Computed values

NdZnSn (P6_3/mmc)
functional: DFT (r2SCAN)
cell volume V: 297.8 Å³
number of formula units Z: 4

Cd2HgS3 (I4/mmm)
functional: DFT (LDA)
cell volume V: 232.6 Å³
number of atoms in the cell: 12
volume per atom: 19.38 Å³